Computed values

Calculations on trigonal intermetallic LiTb3Al2 in P-3m1, trigonal with PET-OMat, by thermodynamic integration yield a melting temperature from a universal interatomic potential of 910 K, a ΔH_fus (uMLIP) of 66.6 kJ/mol and a ΔV/V on melting (uMLIP) of 3.5 %.

With r2SCAN+U, we obtain for rhombohedral Ni2FeAsO6 in R3, rhombohedral a phonon entropy S_ph(50 K) of 4 J/(mol K), a phonon entropy S_ph(100 K) of 27 J/(mol K), a phonon entropy S_ph(200 K) of 94 J/(mol K), a phonon entropy S_ph(298 K) of 159 J/(mol K), a phonon entropy S_ph(600 K) of 306 J/(mol K) and a phonon entropy S_ph(1000 K) of 427 J/(mol K).